{"compound": "antiperovskite SnCo3C", "method": "r2SCAN", "spontaneous magnetization [T]": 0.60, "DOS spin polarization at EF [%]": -43}
{"compound": "Zn6NiCo", "space_group": "I4/mmm", "method": "r2SCAN", "V/N [Å³/atom]": 12.9}
{"compound": "BaMoO3 (100)/BaPd (010) interface", "method": "r2SCAN+rVV10", "ideal work of separation [J/m^2]": 1.66, "shortest interatomic distance across the interface [Å]": 2.67, "contact potential difference Φ(BaMoO3) − Φ(BaPd) [eV]": 1.09}
{"compound": "Sc3IrO", "space_group": "Cmcm", "method": "r2SCAN", "number of interstitial electrons per formula unit": 0.10}
{"compound": "Fe2TiSb", "space_group": "Fm-3m", "method": "r2SCAN", "V/N [Å³/atom]": 13.9}
{"compound": "Zr2TeSe3", "space_group": "Cc", "method": "HSE06", "theoretical lowest direct bandgap [eV]": 0.53, "theoretical Eg (with SOC) [eV]": 0.32, "theoretical spin-orbit-corrected direct band-gap energy [eV]": 0.32}
{"compound": "Cu3MoTi3", "space_group": "R3m", "system": "at 4.5 GPa", "method": "PBEsol", "V/N [Å³/atom]": 13.8}
{"compound": "MgNb2O6 (110)/PrN (100)", "method": "r2SCAN+rVV10 with HSE06 band edges", "remark": "4f levels left out", "VBM of MgNb2O6 relative to PrN [eV]": -3.93, "CBM of MgNb2O6 relative to PrN [eV]": 0.837}
{"compound": "MnLi2NaO4", "space_group": "Pmn21", "method": "r2SCAN+U", "hole eff. mass (c direction) [mₑ]": 4.7, "effective hole mass parallel to b [mₑ]": 8.4, "hole eff. mass (a direction) [mₑ]": 13}
{"compound": "AgCu5", "space_group": "Cmmm", "method": "PET-OMat-S (machine-learned potential)", "softest optical mode frequency at q = 0 (negative if unstable) [cm-1]": 111.4}
{"compound": "O3-CrLiO2", "method": "r2SCAN+U", "magnetic moment [Bohr magnetons per atom]": 0.00}
{"compound": "Ti11SrO20", "space_group": "P-1", "method": "r2SCAN+U", "stiffness coefficient c44 [GPa]": 82.3, "stiffness coefficient c55 [GPa]": 91.6, "stiffness coefficient c66 [GPa]": 77.2, "stiffness coefficient c14 [GPa]": 0.7, "stiffness coefficient c15 [GPa]": -8.6, "stiffness coefficient c16 [GPa]": -5.1}
{"compound": "SnAg2BaS3Se", "space_group": "P1", "system": "P replacing Se, 1 in 4", "method": "HSE06", "theoretical widest band gap in the vicinity of the Fermi level [eV]": 1.108, "theoretical occupied-unoccupied gap [eV]": 0.000}
{"compound": "SnTe2", "space_group": "P-3m1", "method": "r2SCAN+rVV10", "V/N [Å³/atom]": 32.2}
{"compound": "CoNi2Na3O6", "space_group": "C2/m", "method": "r2SCAN+U", "formation enthalpy [eV/atom]": -1.38}
{"compound": "SrAl2", "space_group": "P6/mmm", "method": "LDA", "softest optical mode frequency at q = 0 (negative if unstable) [cm-1]": 158.4}
{"compound": "MgCu2SiTe4", "space_group": "I-42m", "method": "r2SCAN", "r2SCAN-calculated ε_inf": 9.26}
{"compound": "Ga2Ag7", "space_group": "P-31m", "method": "r2SCAN", "Ag 4d partial density of states at the Fermi level per eV per Ag atom": 0.050, "Ga 4s partial density of states at the Fermi level per eV per Ga atom": 0.11, "Ga 4p partial density of states at the Fermi level per eV per Ga atom": 0.52}
{"compound": "Sn3Bi2S6", "space_group": "C2/m", "method": "r2SCAN+rVV10", "stiffness coefficient c44 [GPa]": 14.9, "stiffness coefficient c55 [GPa]": 18.5, "stiffness coefficient c66 [GPa]": 39.5, "stiffness coefficient c15 [GPa]": -2.3, "stiffness coefficient c25 [GPa]": -2.5, "stiffness coefficient c35 [GPa]": -2.3}
{"compound": "Ac3Bi2Te", "space_group": "Immm", "method": "r2SCAN+rVV10", "V/N [Å³/atom]": 39.4}
{"compound": "AuSr2O2F", "space_group": "R-3m", "method": "r2SCAN", "rate of change of the band gap with pressure [meV/GPa]": -42.1, "theoretical volumetric deformation potential of the energy gap [eV]": 2.24, "theoretical derivative of the smallest direct gap with respect to ln V [eV]": 2.06, "hydrostatic bulk modulus [GPa]": 53.3}
{"compound": "Zn2Cd2Te3Se", "space_group": "C2", "system": "electrons in the conduction band", "method": "r2SCAN + spin-orbit coupling", "max. power factor/τ (Seebeck magnitude ≥ 100 μV/K, T = 900 K) [×10¹⁰ W/(m K² s)]": 6.2}
{"compound": "GaIr2Sc", "space_group": "Fm-3m", "method": "r2SCAN", "softest optical mode frequency at q = 0 (negative if unstable) [cm-1]": 156.4}
{"compound": "RhAg3Cl8", "space_group": "C222", "method": "r2SCAN+rVV10", "magnetic moment [Bohr magnetons per atom]": 0.00}